Within PBEsol, wurtzite InAs (P6₃mc) is found to have a lowest optical-branch frequency at the BZ center (negative for an imaginary mode) of 38.16 cm-1.
Within r2SCAN, ordered Ba₀.₅Sr₀.₅MgIn (P3̄m1) is found to have an imaginary part of the interband dielectric function at 0.5 eV of 36, an imaginary part of the interband dielectric function at 0.75 eV of 45, an imaginary part of the interband dielectric function at 1 eV of 27, an imaginary part of the interband dielectric function at 1.25 eV of 16, an imaginary part of the interband dielectric function at 1.5 eV of 17 and an imaginary part of the interband dielectric function at 2 eV of 14.
Within r2SCAN+rVV10, SiTe (Cm) (remark: without LO-TO splitting) is found to have a highest phonon wavenumber at q = 0 (without LO–TO splitting) of 488 cm-1.
Within HSE06 + SOC, free carriers (electrons) in Tl₂SiSe₃ (P1̄) is found to have a S at carrier concentration 1e+18 cm⁻³ and T = 900 K of -709 μV K⁻¹, a S at carrier concentration 1e+19 cm⁻³ and T = 900 K of -511 μV K⁻¹, a S at carrier concentration 1e+20 cm⁻³ and T = 900 K of -314 μV K⁻¹ and a S at carrier concentration 1e+21 cm⁻³ and T = 900 K of -125 μV K⁻¹.
Within r2SCAN, Nb₁₂MoO₃₃ (P1) is found to have a powder d_eff of 0.61 pm/V, a largest second-harmonic generation d coefficient for all-parallel polarisations of 0.88 pm/V and a Miller's rule coefficient Δ of 0.009 pm/V.
Within r2SCAN, HoCuAl (P6̄2m) is found to have a spectral reflectance R(λ) at 450 nm of 54 %, a spectral reflectance R(λ) at 550 nm of 54 %, a spectral reflectance R(λ) at 633 nm of 53 % and a spectral reflectance R(λ) at 650 nm of 54 %.
Within HSE06, BaAgNaSe₂ (Cmme) (at the lattice parameters of BaAgCuSe₂) is found to have a bulk modulus B0 of 54 GPa.
YZr₂Rh₃ (P4/mmm) was studied in WC (remark: doubtful), where its electronic DOS in a window of about ±0.2 eV centered on the Fermi energy equals 0.890 states/eV per atom.
Within r2SCAN, BaMg₂N₂ (I4/mmm) is found to have a magnitude of e²qQ/h at the Mg site of 7.36 MHz, a highest nuclear quadrupole resonance frequency of magnesium of 2.21 MHz, a principal EFG component Vzz at the N site of 0.58 ×10²¹ V/m², a quadrupole asymmetry parameter for nitrogen of 0.00, a magnitude of e²qQ/h at the N site of 0.285 MHz and a highest nuclear quadrupole resonance frequency of nitrogen of 0.214 MHz.
Within r2SCAN+U and HSE06, Sr3NiNb2O9 (P-3m1) is found to have a frequency of the strongest IR mode of 247 cm-1, a band strength A of the most intense IR absorption of 4049 km/mol, a ΣI_IR of 18418 km/mol and a wavenumber of the highest-lying longitudinal polar phonon of 851 cm-1.
Y₂NBi (P4/nmm) was studied in HSE06, where its bulk modulus B0 equals 77 GPa.
Within r2SCAN, MgHf₂P₃ (P3̄m1) is found to have a first-neighbor distance r(Hf–P) of 2.62 Å and a first-neighbor distance r(Mg–P) of 2.68 Å.
Within r2SCAN+rVV10, Cs2UO2Cl4 (C2/m) is found to have a magnitude of e²qQ/h at the Cl site of 11.3 MHz and a highest nuclear quadrupole resonance frequency of chlorine of 6.23 MHz.
Within r2SCAN, SmAsO₄ (I4₁/amd) is found to have a Sm-projected mean phonon frequency of 148 cm-1, an As-projected mean phonon frequency of 340 cm-1 and an O-projected mean phonon frequency of 455 cm-1.
Within HSE06, RbInVCl6 (P-31c) is found to have a maximum absolute site-projected moment within V spheres of 2.49 μB.
Within r2SCAN, Ba₅Mg₃ (P4/mmm) is found to have a formation enthalpy of 0.0 eV atom⁻¹.
Electrons in PdSe (P42/m) was studied in r2SCAN + SOC (remark: The undoped crystal's own electrons and holes change the coefficient by 10 μV/K or more up to 10²⁰ per cm³ at 300 K, up to 10²⁰ at 600 K and up to 10²⁰ at 900 K, and the second set's often at heavier doping and lower temperature too. Those values, of which some even have their sign reversed, hang on the overlap, and on giving electrons and holes the same relaxation time. r2SCAN can close a real gap. HSE06 gives these bands a gap of 0.29 eV), where its S at carrier concentration 1e+18 cm⁻³ and T = 300 K equals 9 μV K⁻¹, its S at carrier concentration 1e+19 cm⁻³ and T = 300 K equals 4 μV K⁻¹, its S at carrier concentration 1e+20 cm⁻³ and T = 300 K equals -39 μV K⁻¹ and its S at carrier concentration 1e+21 cm⁻³ and T = 300 K equals -34 μV K⁻¹.
C₂₈H₂₄N₂O₄S₂ (P1̄) was studied in r2SCAN+rVV10, where its cell volume per atom equals 10 Å^3/atom.
Within MACE-MPA-0 (machine-learned potential), TiWP₂ (P3̄m1) is found to have a cell volume per atom of 14 Å^3/atom.
Ta₃SeI₃Br₄ (P3m1) was studied in r2SCAN+rVV10, where its average volume of tantalum atoms by Bader partitioning equals 14.8 Å3, its average volume of selenium atoms by Bader partitioning equals 27.7 Å3, its average volume of iodine atoms by Bader partitioning equals 37.5 Å3 and its average volume of bromine atoms by Bader partitioning equals 31.1 Å3.
Within r2SCAN, LaNiGa₁₁ (C2/m) is found to have a principal EFG component Vzz at the La site of 8.38 ×10²¹ V/m², a quadrupole asymmetry parameter for lanthanum of 0.61, a magnitude of e²qQ/h at the La site of 41.7 MHz, a highest nuclear quadrupole resonance frequency of lanthanum of 8.59 MHz, a principal EFG component Vzz at the Ni site of -1.46 ×10²¹ V/m² and a quadrupole asymmetry parameter for nickel of 0.51.
Within r2SCAN, Sc4SnN3 (P63/mmc) is found to have a principal EFG component Vzz at the Sn site of -31.7 ×10²¹ V/m² and a quadrupole asymmetry parameter for tin of 0.00.
Fluorine interstitial migration in 3C-SiC (charge state -1) was studied in r2SCAN (remark: At the lowest form or the saddle a carrier is only weakly bound, and spreads over much of the supercell; At the highest saddle the closed shell isn't the lowest electronic state), where its migration barrier in all three dimensions equals 2.77 eV.
LaScAgZn (F-43m) was studied in r2SCAN, where its bulk modulus B0 equals 64 GPa.
monoclinic HfO2 (P21/c) (on the r2SCAN structure) was studied in HSE06 with spin-orbit coupling, where its calculated band gap equals 5.7 eV. In the lab, it shows a band gap of 5.7 eV (monoclinic).
Within r2SCAN, YNi₂Zn₅ (Immm) is found to have an energy width ΔE of the hyperbolic window of 0.00 eV and an avg. Im ε_inter for λ from 800 to 2500 nm of 51.
Y₄Zr₃O₁₂ (P1) was studied in r2SCAN shifted to the HSE06 gap, where its energy at which direct absorption first reaches 1 per micrometre equals 6.09 eV, its calculated excess of the optical onset over the energy gap equals 0.14 eV, its energy at which direct absorption first reaches 10 per micrometre equals 6.18 eV, its 589 nm absorption coefficient due to k-conserving transitions equals 0.00 per μm and its ideal solar cell efficiency for a 0.5 μm thick absorber with direct absorption only equals 0.0 %.
NiRuGa₂(111) (P4/mmm) (terminated by NiRuGa₂ over NiRuGa₂) was studied in r2SCAN, where its average surface stress (fxx + fyy)/2 (positive in tension) equals 4.4 N/m.
Within r2SCAN+rVV10, CsPaS₃ (Pm3̄m) is found to have an E_above_hull of 0.0 meV/atom, an atomisation energy per atom of 5.22 eV atom⁻¹, a ρ of 5.23 g cm⁻³ and a spin-orbit-corrected formation energy per atom of -1.856 eV atom⁻¹.
Within r2SCAN, TlSmW₂O₈ (C2/c) (at a temperature of 300 K) is found to have a cutoff frequency for 50% of the phonon heat transport in 100 nm grains of 78 cm-1 and a cutoff frequency for 90% of the phonon heat transport in 100 nm grains of 373 cm-1.
K₂S₂O₇ (C2/c) was studied in r2SCAN, where its elastic stiffness constant C46 equals -4.8 GPa.
Within optPBE-vdW, TiCr₂Pd₉ (P4/mmm) (remark: doubtful: it includes the strain energy of another functional's geometry) is found to have a formation enthalpy of -0.3 eV atom⁻¹.